Compound	Space group	Case	Theory	Remark	Defect formation enthalpy with the Fermi energy at midgap [eV]
DyMoO$_4$Cl	C2/m	O$_{\mathrm{i}}$ center, at the chemical potential limit most favorable to the defect	r2SCAN with HSE06 band edges	-	3.12
LaBiCu$_2$O$_2$Se$_2$	P4mm	Zr$_{\mathrm{La}}$ center, at the chemical potential limit most favorable to the defect	r2SCAN with HSE06 band edges	further charges may be stable	1.98
LiC$_2$O$_2$	C2/m	F$_{\mathrm{O}}$ center, 4i, frac. coords. 0.19 0 0.13, growth conditions minimizing the defect's E$_{form}$	r2SCAN with HSE06 band edges	-	2.95
Ba$_2$GeSb$_4$S$_{10}$	P4$_2$/mbc	N$_{\mathrm{S}}$ center, 16i, frac. coords. 0.02 0.15 0.35, growth conditions minimizing the defect's E$_{form}$	r2SCAN+rVV10 with HSE06 band edges	further charges may be stable	2.49
Cu8SiSe6	Pmn21	F on Se's site, site 2a at 0 0.5 0.61, in the growth that favours it most	r2SCAN with HSE06 band edges	By its imaginary polar vibration the perfect crystal would distort at 0 K, and these numbers are for the undistorted form	0.74
BaTe$_4$O$_9$	C2/c	Ba$_{\mathrm{i}}$ center, at the chemical potential limit most favorable to the defect	r2SCAN with HSE06 band edges	further charges may be stable	4.34
alpha-calcium pentafluoroaluminate	-	Al$_{\mathrm{Ca}}$ center, at the chemical potential limit most favorable to the defect	r2SCAN with HSE06 band edges	further charges may be stable	-0.22
BaSi$_2$P$_2$	P4$_2$mc	Se$_{\mathrm{P}}$ center, at the chemical potential limit most favorable to the defect	r2SCAN with HSE06 band edges	-	1.35
Ba(ClO$_3$)$_2$·H$_2$O	C2/c	V$_{\mathrm{H}}$ center, equilibrated with the crystal's decomposition phases	r2SCAN with HSE06 band edges	-	1.03
InAl$_7$N$_8$	Cm	Al$_{\mathrm{i}}$ center, equilibrated with the crystal's decomposition phases	r2SCAN with HSE06 band edges	-	6.42
lead uranate	Pbcm, no. 57	samarium substitutional on lead, Δμ at the growth limit of lowest defect ΔHf	r2SCAN with HSE06 band edges	further charges may be stable	0.44
2H-SiC	P63mc	Ti on Si's site, in the growth that favours it most	r2SCAN with HSE06 band edges	-	2.31